DFT results

mBEEF predicts that Cd3HgTe4 in Amm2 has a unit-cell volume of 563.8 Å³ and a number of atoms in the cell of 16.

PBEsol gives LaScBi2Al4O12 in P-42m a unit-cell volume of 208.2 Å³ and a number of atoms in the cell of 20.

r²SCAN+rVV10 gives Na2CaCl4 in I-42d a unit-cell volume (Z = 4) of 632.2 Å³.

PET-OMAD-S (machine-learned potential) gives Al$_4$AsIn$_2$PSb$_4$ in No. 8 a unit-cell volume (24 atoms) of 675.1 Å³.

r2SCAN gives Mg2Si in Fm-3m a unit-cell volume (12 atoms) of 253.4 Å³.

r2SCAN gives P$_8$Sr$_5$ in No. 12 a unit-cell volume of 673.7 Å³ and a number of formula units Z of 2.

PBEsol predicts that Sr3Al3Si2SbO14 in P321 has a unit-cell volume (23 atoms) of 292.3 Å³.

HSE06 predicts that MgSiZn in No. 216 has a unit-cell volume (Z = 4) of 226.7 Å³.

r²SCANh+SOC gives Ge$_2$HfO$_8$Zr in No. 8 a unit-cell volume of 290.6 Å³ and a number of formula units Z of 2.

r2SCAN gives Cu$_8$NiRu$_3$ in No. 164 a unit-cell volume (12 atoms) of 144.2 Å³ and a volume per atom of 12.02 Å³.

r2SCAN gives Ni$_{16}$Si$_7$Ta$_3$V$_3$ in No. 42 a unit-cell volume of 1354 Å³ and a number of formula units Z of 4.

MACE-MPA-0 (machine-learned potential) predicts that Ti4VCN4 in R3m has a unit-cell volume (hexagonal axes) of 284.3 Å³ and a number of atoms in the cell of 30.

rSCAN gives B2 RhGa in Pm-3m a unit-cell volume (2 atoms) of 27.16 Å³.

r²SCAN+D3(BJ) gives CaCd3F4Cl4 in Pm a unit-cell volume of 230.6 Å³ and a number of formula units Z of 1.

r2SCAN predicts that RuZr$_4$ in No. 87 has a unit-cell volume of 207.3 Å³, a number of atoms in the cell of 10 and a volume per atom of 20.73 Å³.

PBE gives w-InN a unit-cell volume of 64.37 Å³ and a number of atoms in the cell of 4.